Calculated properties

the study of doping limits (r2SCAN, against HSE06's band edges) predicts that Mg2ZnO3 in No. 36 has a p-type doping limit above the valence-band top of 0.21 eV, a n-type doping limit below the conduction-band bottom of -0.80 eV and a lower doping limit of -0.80 eV.
the study of doping limits (r2SCAN, against HSE06's band edges) predicts that PtAsP in No. 198 has a p-type doping limit above the valence-band top of -1.19 eV and a n-type doping limit below the conduction-band bottom of -0.85 eV.
the study of doping limits (r2SCAN, against HSE06's band edges) predicts that chalcopyrite ZnSiP2 in No. 122 has a p-type doping limit above the valence-band top of -0.08 eV, a n-type doping limit below the conduction-band bottom of -0.06 eV and a lower doping limit of -0.08 eV.